r2SCAN+rVV10 gives Ba4P2S (Fd-3m) a highest phonon frequency of 254 cm-1, a highest longitudinal phonon frequency at gamma of 254 cm-1, a mean phonon frequency of 123 cm-1, a Debye temperature of the mean phonon frequency of 236 K, a widest phonon gap of 29 cm-1 and a zero point energy of 22.8 meV/atom.